Computed values

ScMgPd6 [P4/mmm, #123]
functional: PET-MAD-S 1.6 (machine-learned potential)
unit cell volume: 123.9 Å³
number of formula units Z: 1

Ge3Si [I-42d, #122]
functional: r2SCAN+D3(BJ)
conventional cell volume: 348.4 Å³
number of formula units Z: 4